Simulation summary

## BaNiZn11 (C2/m)
DFT-r2SCAN results
color coordinate L*: 86
CIE a*: -1
b* coordinate in CIELAB colour space: -1
chroma (C*_ab): 1

## Cu₂PtPd₅ (No. 55)
DFT-r2SCAN results
color coordinate L*: 86
CIE a*: 0.00
b* coordinate in CIELAB colour space: 3
chroma (C*_ab): 3